Computed values

LiBe2AlTe4 (I-42m)
functional: DFT (r2SCAN)
volume of the unit cell (16 atoms): 414.4 Å³

MgAlBO4 (P21)
functional: DFT (r2SCAN)
volume of the unit cell: 481.6 Å³
number of atoms in the cell: 56

CdSbP (R3m)
functional: hybrid DFT (HSE06)
cell volume V (hexagonal axes, 9 atoms): 212.5 Å³
volume per atom: 23.61 Å³

Ag6Al5 (P-1)
functional: DFT (r2SCAN)
volume of the conventional unit cell (11 atoms): 180.6 Å³

Cu2CdSiSe4 (Aem2)
functional: DFT (r2SCAN)
volume of the conventional unit cell: 730.0 Å³
number of formula units Z: 4

β-NbON
functional: r2SCAN+rVV10
volume of the unit cell (12 atoms): 127.8 Å³
volume per atom: 10.65 Å³

LiGaSTe (Cc)
functional: DFT (r2SCAN)
unit cell volume: 394.6 Å³
number of formula units Z: 4

ZnMn2O4 (I41/a)
functional: DFT (r2SCAN)
remark: not the ground state
volume of the conventional unit cell: 300.3 Å³
number of formula units Z: 4